At the r2SCAN+rVV10 level, orthorhombic Cd1 Hg1 Se1 Te1 (I2₁2₁2₁) shows a ΔH_f of -0.40 eV atom⁻¹.
According to hybrid DFT (HSE06), a gallium vacancy defect (Vac_Ga) in tetragonal Ga2 Mg1 N4 Si1 (I-42m) has a charge-state transition level (−2/−3) referenced to the VBM of 2.70 eV and a charge-state transition level (−2/−3) under the CBM of 1.49 eV.
According to DFT (r2SCAN), orthorhombic B4 Ir2 Rh3 Sr2 (Fmmm) has an unscreened free-electron (Drude) plasma energy of 3.32 eV, a smallest principal Drude plasma energy ħω_p of 3.15 eV, a lowest-energy plasmon of 14.61 eV, a solar-weighted absorptance of an optically thick sample of 51 %, a luminous transmittance T_lum for a 10 nm thin film of 26 % and a width of the energy range where the principal components of Re ε differ in sign of 0.00 eV.
At the r2SCAN+rVV10 level, orthorhombic BeSeO₄·4H₂O (Cmce) shows an energy above the ground-state hull of 0.0 meV atom⁻¹, an atomisation energy per atom of 3.89 eV atom⁻¹ and a mass density of 2.10 g cm⁻³. As measured, BeSeO4(H2O)4 (phase not stated) has a density of 2.03 g/cm³.
At the r2SCAN+rVV10 level, rhombohedral RbCmPo₂ (R-3m) shows an average Rb Bader charge of 0.76 e, a mean net Bader charge per curium atom of 1.59 e and an average Po Bader charge of -1.18 e.
According to r2SCAN+rVV10, C20H20S4Sn (I-4) has an energy above the ground-state hull of 217 meV atom⁻¹, an atomisation energy per atom of 4.78 eV atom⁻¹, a mass density of 1.70 g cm⁻³ and a DFT+SOC formation energy of 0.040 eV atom⁻¹.
At the DFT (r2SCAN) level, Rh4Zn3Sb (I4/mmm) (remark: metallic, and in good metals electrons carry most of the heat) shows a carrier thermal conductivity at 300 K according to the Wiedemann–Franz law of 160 W/mK, a ratio of bulk modulus to shear modulus of 2.28, a longitudinal sound velocity of 5.35 km s⁻¹, a transverse sound velocity of 2.81 km s⁻¹, a mean sound velocity v_m of 3.14 km s⁻¹, a Θ_D of 387 K and a minimum lattice thermal conductivity of 1.0 W/mK.
According to DFT (r2SCAN), tetragonal B1 Na1 O4 Si1 (I-4) has a bulk modulus K of 103 GPa.
At the DFT (r2SCAN) level, Li3RhF6 (R-3) shows a d_NN(Li–F) of 1.92 Å and a d_NN(Rh–F) of 1.97 Å.
At the DFT (r2SCAN) level, Y6Co2Te (Immm) shows a Fermi-level DOS including spin-orbit effects of 0.56 per eV per atom.
At the DFT (r2SCAN) level, BaSr3Ti4O12 (P4/mmm) shows a hole effective mass in the ab plane of 1.9 m_e and a hole effective mass along [001] of 2.4 m_e.
At the r2SCAN+U level, a neutral O vacancy in BiWO2 (R-3m) (O-rich) shows a defect formation energy without geometry optimisation of 4.79 eV and a change in net magnetic moment of 0.3 μB.
At the DFT (r2SCAN) level, Heusler Fe₂CrGa (Fm-3m) shows a reflectance (λ = 450 nm) of 55 %, a reflectance (λ = 550 nm) of 55 %, a reflectance (λ = 633 nm) of 57 % and a reflectance (λ = 650 nm) of 57 %.
At the DFT (r2SCAN) level, trigonal Au2 C1 Hf4 N1 (P-3m1) shows a reflectance (λ = 450 nm) of 48 %, a reflectance (λ = 550 nm) of 44 %, a reflectance (λ = 633 nm) of 51 % and a reflectance (λ = 650 nm) of 52 %.
According to DFT (r2SCAN), Y2Ru3IrGe4 (P-4m2) has a calculated band-gap energy (incl. SOC) of 0.00 eV.
According to r2SCAN+rVV10, monoclinic C₈H₁₂N₂O₈Zn (P2₁/c) has an average N Bader charge of -1.32 e, an average H Bader charge of 0.47 e, an average Zn Bader charge of 1.39 e, an average C Bader charge of 0.71 e and an average O Bader charge of -1.27 e.